Ga2 In1 N3 (Cmc21) by HSE (remark: with a line 92% as strong at 485 cm⁻¹) => position of the strongest IR peak (HSE06) 524 cm^-1